DFT results

Al2MnO5 (Cmcm, No. 63)
functional: r2SCAN, from the elastic constants
polycrystalline longitudinal sound velocity: 9.61 km s⁻¹
polycrystalline shear wave velocity v_s: 5.48 km s⁻¹
elastic Debye temperature: 847 K